Computed values

We ran PET-OMAD-S (machine-learned potential) on In₂AlGaO₆ (space group Cm) and found that its cell volume is 228.1 Å³ and its number of formula units Z is 2.
When Ca₂HfP₂Se (space group P3̄m1) is calculated with rev-vdW-DF2, the cell volume is 132.3 Å³ and the number of formula units Z is 1.